Calculated properties

## glassy (In₂O₃)₀.₅₁₈(Ga₂O₃)₀.₃(SnO₂)₀.₁₈₂
r²SCAN+rVV10 results
remark: a learned potential made the glass
minimum thermal conductivity at 300 K (Cahill-Pohl model): 0.93 W/(m·K)
Cahill-Pohl lower limit to the thermal conductivity at high T: 1.0 W/(m·K)
speed of sound (longitudinal): 5.09 km/s
transverse sound velocity vt: 2.56 km/s

## glassy Ge₄₅Sb₁₁Te₁₅Se₂₉
r²SCAN+rVV10 results
remark: a learned potential made the glass; its conductivities tend to be high
minimum thermal conductivity at 300 K (Cahill-Pohl model): 0.36 W/(m·K)
Cahill-Pohl lower limit to the thermal conductivity at high T: 0.37 W/(m·K)
speed of sound (longitudinal): 2.86 km/s
transverse sound velocity vt: 1.60 km/s

## glassy (In₂O₃)₀.₇₈₆(WO₃)₀.₂₁₄
r²SCAN+rVV10 results
remark: a learned potential made the glass
minimum thermal conductivity at 300 K (Cahill-Pohl model): 0.83 W/(m·K)
Cahill-Pohl lower limit to the thermal conductivity at high T: 0.91 W/(m·K)
speed of sound (longitudinal): 4.57 km/s
transverse sound velocity vt: 2.30 km/s

## glassy (TiO₂)₀.₃₉(HfO₂)₀.₃₇(ZrO₂)₀.₂₄
r²SCAN+rVV10 results
remark: a learned potential made the glass
minimum thermal conductivity at 300 K (Cahill-Pohl model): 1.0 W/(m·K)
Cahill-Pohl lower limit to the thermal conductivity at high T: 1.2 W/(m·K)
speed of sound (longitudinal): 5.33 km/s
transverse sound velocity vt: 2.82 km/s

## amorphous Sb17Se73S10
r²SCAN+rVV10 results
remark: a learned potential made the glass; its conductivities tend to be high
minimum thermal conductivity at 300 K (Cahill-Pohl model): 0.24 W/(m·K)
Cahill-Pohl lower limit to the thermal conductivity at high T: 0.25 W/(m·K)
speed of sound (longitudinal): 2.09 km/s
transverse sound velocity vt: 1.11 km/s

## glassy Ge₇Sb₃₀Se₅₆S₇
r²SCAN+rVV10 results
remark: a learned potential made the glass; its conductivities tend to be high
minimum thermal conductivity at 300 K (Cahill-Pohl model): 0.28 W/(m·K)
Cahill-Pohl lower limit to the thermal conductivity at high T: 0.29 W/(m·K)
speed of sound (longitudinal): 2.36 km/s
transverse sound velocity vt: 1.29 km/s

## glassy (HfO₂)₀.₉₄₇(Al₂O₃)₀.₀₂₆(La₂O₃)₀.₀₂₆
r²SCAN+rVV10 results
remark: a learned potential made the glass
minimum thermal conductivity at 300 K (Cahill-Pohl model): 0.93 W/(m·K)
Cahill-Pohl lower limit to the thermal conductivity at high T: 1.0 W/(m·K)
speed of sound (longitudinal): 4.90 km/s
transverse sound velocity vt: 2.56 km/s

## glassy 66.7SiO₂-33.3PbO (mol%)
r²SCAN+rVV10 results
remark: a learned potential made the glass
minimum thermal conductivity at 300 K (Cahill-Pohl model): 0.63 W/(m·K)
Cahill-Pohl lower limit to the thermal conductivity at high T: 0.66 W/(m·K)
speed of sound (longitudinal): 3.49 km/s
transverse sound velocity vt: 1.98 km/s

## glassy Sb₁₃Te₃₇Se₂₃S₂₇
r²SCAN+rVV10 results
remark: a learned potential made the glass; its conductivities tend to be high
minimum thermal conductivity at 300 K (Cahill-Pohl model): 0.25 W/(m·K)
Cahill-Pohl lower limit to the thermal conductivity at high T: 0.26 W/(m·K)
speed of sound (longitudinal): 2.23 km/s
transverse sound velocity vt: 1.20 km/s

## glassy (In₂O₃)₀.₂₄₂(ZnO)₀.₄₄₇(SnO₂)₀.₃₁₁
r²SCAN+rVV10 results
remark: a learned potential made the glass
minimum thermal conductivity at 300 K (Cahill-Pohl model): 0.91 W/(m·K)
Cahill-Pohl lower limit to the thermal conductivity at high T: 1.0 W/(m·K)
speed of sound (longitudinal): 5.06 km/s
transverse sound velocity vt: 2.44 km/s

## glassy C₆₁Si₃₃H₆ (mass density 2.788 g cm⁻³)
r²SCAN+rVV10 results
remark: a learned potential made the glass
minimum thermal conductivity at 300 K (Cahill-Pohl model): 1.7 W/(m·K)
Cahill-Pohl lower limit to the thermal conductivity at high T: 2.9 W/(m·K)
speed of sound (longitudinal): 10.9 km/s
transverse sound velocity vt: 6.70 km/s

## glassy (SiO₂)₀.₈₅₁(Y₂O₃)₀.₁₄₉
r²SCAN+rVV10 results
remark: a learned potential made the glass
minimum thermal conductivity at 300 K (Cahill-Pohl model): 0.97 W/(m·K)
Cahill-Pohl lower limit to the thermal conductivity at high T: 1.1 W/(m·K)
speed of sound (longitudinal): 5.43 km/s
transverse sound velocity vt: 3.09 km/s

## glassy Hf₀.₇₃Ba₀.₂₇O₀.₇₀₉N₀.₆₈₁
r²SCAN+rVV10 results
remark: a learned potential made the glass
minimum thermal conductivity at 300 K (Cahill-Pohl model): 0.69 W/(m·K)
Cahill-Pohl lower limit to the thermal conductivity at high T: 0.74 W/(m·K)
speed of sound (longitudinal): 4.10 km/s
transverse sound velocity vt: 2.15 km/s

## amorphous Zn42Sn31Zr22In5 oxide
r²SCAN+rVV10 results
remark: a learned potential made the glass
minimum thermal conductivity at 300 K (Cahill-Pohl model): 1.0 W/(m·K)
Cahill-Pohl lower limit to the thermal conductivity at high T: 1.1 W/(m·K)
speed of sound (longitudinal): 5.46 km/s
transverse sound velocity vt: 2.76 km/s

## glassy Ge₄₃Si₂₀Se₃₇
r²SCAN+rVV10 results
remark: a learned potential made the glass; its conductivities tend to be high
minimum thermal conductivity at 300 K (Cahill-Pohl model): 0.47 W/(m·K)
Cahill-Pohl lower limit to the thermal conductivity at high T: 0.49 W/(m·K)
speed of sound (longitudinal): 3.54 km/s
transverse sound velocity vt: 2.04 km/s

## amorphous Nb47Bi24La15Zn14 oxide
r²SCAN+rVV10 results
remark: a learned potential made the glass
minimum thermal conductivity at 300 K (Cahill-Pohl model): 0.72 W/(m·K)
Cahill-Pohl lower limit to the thermal conductivity at high T: 0.78 W/(m·K)
speed of sound (longitudinal): 4.05 km/s
transverse sound velocity vt: 2.10 km/s

## amorphous Ta87Ti13 oxide
r²SCAN+rVV10 results
remark: a learned potential made the glass
minimum thermal conductivity at 300 K (Cahill-Pohl model): 0.81 W/(m·K)
Cahill-Pohl lower limit to the thermal conductivity at high T: 0.88 W/(m·K)
speed of sound (longitudinal): 4.30 km/s
transverse sound velocity vt: 2.34 km/s

## glassy (SnO₂)₀.₇₆(ZnO)₀.₁₃(GeO₂)₀.₁₁
r²SCAN+rVV10 results
remark: a learned potential made the glass
minimum thermal conductivity at 300 K (Cahill-Pohl model): 0.98 W/(m·K)
Cahill-Pohl lower limit to the thermal conductivity at high T: 1.1 W/(m·K)
speed of sound (longitudinal): 5.29 km/s
transverse sound velocity vt: 2.73 km/s

## glassy Si₀.₆₁Al₀.₂₄Ca₀.₁₅O₁.₃₄₆N₀.₂₅₆
r²SCAN+rVV10 results
remark: a learned potential made the glass
minimum thermal conductivity at 300 K (Cahill-Pohl model): 1.2 W/(m·K)
Cahill-Pohl lower limit to the thermal conductivity at high T: 1.4 W/(m·K)
speed of sound (longitudinal): 6.55 km/s
transverse sound velocity vt: 3.79 km/s